C (space group Fd3̄m), interstitial hydrogen neighboring substitutional germanium by HSE (remark: Ge_C–H_i(0) is lower with its parts further apart) → binding energy E_b (E_F = E_v + E_g/2, energy released on pairing) -0.37 eV, binding energy E_b (neutral pair from neutral constituents, energy released on pairing) -0.37 eV
ε-Mn₄N by HSE → lowest zone-center optical phonon frequency (negative if imaginary) 191.3 1/cm
corundum (Al₂O₃), zinc substitutional on aluminum neighboring a chlorine substitutional on oxygen by r²SCAN → binding energy E_b (Cl_O⁺¹ + Zn_Al⁺¹ → (Cl_O–Zn_Al)⁺², energy released on pairing) 0.05 eV, binding energy E_b (Cl_O⁺¹ + Zn_Al⁰ → (Cl_O–Zn_Al)⁺¹, energy released on pairing) 0.50 eV, binding energy E_b (Cl_O⁺¹ + Zn_Al⁻¹ → (Cl_O–Zn_Al)⁰, energy released on pairing) 1.04 eV
CrF₆In₃(011̄2) slab (space group R3̄), terminated by In over F by r2SCAN+U → specific surface energy 0.15 J/m2
BF₃OSr (space group P2₁/c), 600 K by r²SCAN → κ_ph 1.5 W/(m·K), monoisotopic lattice thermal conductivity 1.5 W/(m·K), polycrystalline lattice thermal conductivity (100 nm grain size) 1.4 W/(m·K), lattice thermal diffusivity α_L 0.46 mm²/s, isochoric heat capacity per unit volume 3.17 MJ/(m³ K), heat-capacity-weighted mean anharmonic linewidth relative to frequency (%) 7.5
CuNbPt₂ (space group Pmmm) by PET-OMat-S (machine-learned potential) → V/N 15.2 Å3/atom
GaIrTi₂ (space group F4̄3m) by r²SCAN → per-atom electron population of the occupied Ti(3d) states 2.9, occupied Ti 3d band center relative to the Fermi level -1.84 eV, per-atom electron population of the occupied Ir(5d) states 8.0, occupied Ir 5d band center relative to the Fermi level -3.27 eV, per-atom electron population of the occupied Ga(4s) states 1.2, occupied Ga 4s band center relative to the Fermi level -7.52 eV
GeP₄Si₂ (space group Imma) by MACE-MPA-0 (machine-learned potential) → V/N 18.0 Å3/atom
Ir₃Si₅ (space group P2₁/c), nitrogen substitutional on silicon, crystallographic site 4e, x/a = 0.45, y/b = 0.22, z/c = 0.31 by r2SCAN with HSE06 band edges → zero-phonon transition energy for hole capture by the q = -2 defect 1.20 eV, reorganisation energy λ for hole capture by a centre of charge -2 0.23 eV, mean phonon energy of the q → q + 1 hole-capture transition with q = -2 34 meV, S (Huang–Rhys, lower bound) for h⁺ capture at q = -2 7.0, classical NMP hole-capture barrier (initial charge state -2) 1.00 eV, PL peak position for radiative hole capture by the -2 charge state 0.97 eV
HfIrRuTi (space group F4̄3m) by r²SCAN → distance between the nearest hafnium and iridium atoms 2.75 Å, distance between the nearest hafnium and ruthenium atoms 2.75 Å, distance between the nearest titanium and ruthenium atoms 2.75 Å
CrCu₃F₁₂Rb₂ (space group C2/m) by r2SCAN+U → mean Bader charge on rubidium atoms 0.94 e, mean Bader charge on copper atoms 1.45 e, mean Bader charge on chromium atoms 2.33 e, mean Bader charge on fluorine atoms -0.71 e
SrLa2Ga3 (space group P4/mmm) by r²SCAN → lowest zone-center optical phonon frequency (negative if imaginary) 52.67 1/cm
GaInNAs (space group Pmn21) by PET-OMAD-S (machine-learned potential) → V/N 18.7 Å3/atom
CuLaNiSn₂ (space group P4/nmm) by r²SCAN → ω_p 4.28 eV, rms band velocity at the Fermi level 5.47 ×10⁵ m/s, product of resistivity and mean free path 15.4 ×10⁻¹⁶ Ω m², smallest intraband plasma frequency 3.33 eV, maximum Drude plasma frequency 4.69 eV, electrical resistivity times electron mean free path (ρ·λ) for transport along the best axis 13.0 ×10⁻¹⁶ Ω m²
GaGeHSr (space group P3m1) by r²SCAN → mean on-site force constant Φ_ii of Sr 71 N/m, mean on-site force constant Φ_ii of Ga 143 N/m, mean on-site force constant Φ_ii of Ge 128 N/m, mean on-site force constant Φ_ii of H 60 N/m
AgTi₂Zn (space group P4/mmm) by r²SCAN → ε_1 at 633 nm 0.83, Im(ε) at 633 nm 17
BiMnO₆Sr₃ (space group P2₁/c) by r2SCAN+U → largest on-site spin moment (sphere-integrated) 3.13 μ_B, ΔE (lowest non-altermagnetic order minus lowest altermagnetic order) 0.0 meV per magnetic atom
Pb2Mn5O12 (space group C2/m) by r2SCAN+U+rVV10 → total magnetic moment per atom 0.00 Bohr magnetons per atom
Ag₄Mg₃Y (space group P4/mmm) by r²SCAN → shear modulus μ 28.7 GPa, Young's modulus 75.6 GPa, Poisson's ratio 0.32, density 6.23 g/cm³, bulk modulus B 69.1 GPa, A^U 0.91
X2-O₅SiY₂ (space group C2/c), 600 K by r²SCAN → percentage ratio of third-order to harmonic forces under classical thermal sampling 19, % of heat-carrying phonon scattering from 4ph processes 14, percent of lattice heat conduction due to interband phonon tunneling 32
Ta2Ru3Ga (space group Cmmm) by r²SCAN → absorptive part of the interband relative permittivity at 3 eV 30, absorptive part of the interband relative permittivity at 5 eV 15
PdV₂W (space group Cmmm) by r²SCAN → electronic density of states at the Fermi level N(E_F) 0.83 per eV per atom
Cu₂GaZr (space group P6₃/mmc) by MS0 (remark: doubtful: it includes the strain energy of another functional's geometry) → heat of formation -0.43 eV/atom
AuBaBi₂Pt (space group P2₁/m) by r2SCAN+rVV10 → V_zz at the Ba nucleus 2.14 ×10²¹ V/m², η_Q(Ba) 0.50, magnitude of the Ba quadrupole coupling constant 12.2 MHz, position of the highest-frequency peak in the barium NQR spectrum 6.35 MHz